DFT results

Compound, Symmetry, Theory, Result
monoclinic Na2Nb4O11, No. 12, DFT-PBEsol, unit-cell volume (Z = 2) 494.9 Å³
tetragonal CsTa2O5F, No. 92, DFT (r2SCAN), cell volume 582.1 Å³; number of formula units Z 4
cubic double perovskite Sr2AlSbO6, -, r2SCAN+rVV10, volume of the conventional unit cell 465.6 Å³; number of atoms in the cell 40
tetragonal TiGe2TaO6, No. 123, MACE-MPA-0 (machine-learned potential), cell volume V 126.9 Å³; number of formula units Z 1
tetragonal Cd2SSe, No. 122, DFT (LDA), unit cell volume (16 atoms) 414.5 Å³
monoclinic LuGaZrSn4O13, No. 12, hybrid DFT (HSE06), unit cell volume 1022 Å³; number of formula units Z 4; volume per atom 12.78 Å³
triclinic NaAu(IO3)4, No. 1, DFT (r2SCAN), volume of the conventional unit cell (18 atoms) 282.6 Å³
monoclinic Cu5Nb24S40, No. 8, DFT (r2SCAN), conventional cell volume 2521 Å³; number of formula units Z 2
monoclinic CsKAu, No. 12, DFT (r2SCAN), unit cell volume 621.0 Å³; number of atoms in the cell 12
orthorhombic Be2B24C, No. 21, DFT (r2SCAN), unit cell volume 769.0 Å³; number of formula units Z 4
1T-TaS2, P-3m1, r2SCAN+rVV10, unit cell volume 58.53 Å³; number of atoms in the cell 3
tetragonal CeGd2In3, No. 123, DFT-PBEsol, volume of the conventional unit cell (6 atoms) 154.1 Å³